First-principles data

Q: What does r2SCAN+U give for RbKMnCl5 in P4/mmm?
A: The net magnetic moment is 0.00 μB per atom.

Q: What does r2SCAN+rVV10 give for Ti<sub>4</sub>Cd<sub>9</sub>Ga<sub>3</sub> in P4/mmm (remark: the magnetic order is undecided)?
A: The net magnetic moment is 0.00 μB per atom.

Task: estimate the r2SCAN+D4 result for mercury(II) molybdate in C2/c.
Answer: net magnetic moment 0.00 μB per atom

Q: What does r2SCAN meta-GGA give for GdRh<sub>6</sub>SnB<sub>2</sub> in P4/mmm?
A: The net magnetic moment is 0.62 μB per atom.

Q: What does r2SCAN meta-GGA give for Co<sub>7</sub>Se<sub>8</sub> in P-3m1 (remark: the magnetic order is undecided)?
A: The net magnetic moment is 0.11 μB per atom.

Task: estimate the DFT (PBEsol) result for HfAs in P6<sub>3</sub>/mmc.
Answer: net magnetic moment 0.00 μB per atom

Q: What does r2SCAN+rVV10 give for Ba(PF6)2 in Pa-3?
A: The net magnetic moment is 0.00 μB per atom.

Q: What does vdW-DF-cx give for thorium nitride bromide in P4/nmm?
A: The net magnetic moment is 0.00 μB per atom.

Q: What does DFT (PBE) give for lithium indium telluride in P-4m2?
A: The net magnetic moment is 0.00 μB per atom.

Q: What does r2SCAN meta-GGA give for HfNb4C3N2 in R-3m?
A: The net magnetic moment is 0.00 μB per atom.

Q: What does r2SCAN meta-GGA give for EuH2B2O3 in P21 (remark: the magnetic order is undecided)?
A: The net magnetic moment is 0.88 μB per atom.

Q: What does r2SCAN+U give for LiZnNiF6 in Cmmm?
A: The net magnetic moment is 0.00 μB per atom.

Task: estimate the DFT (PBE) result for Rb<sub>2</sub>SiAs<sub>2</sub> in Ibam.
Answer: net magnetic moment 0.00 μB per atom

Q: What does r2SCAN meta-GGA give for Ba<sub>3</sub>Ge<sub>2</sub>C<sub>6</sub>H<sub>3</sub> in P-6m2?
A: The net magnetic moment is 0.00 μB per atom.

Q: What does r2SCAN+rVV10 give for Rb3Au4 in R-3m?
A: The net magnetic moment is 0.00 μB per atom.

Q: What does DFT (PBE) give for monoclinic potassium hexabromostannate?
A: The net magnetic moment is 0.00 μB per atom.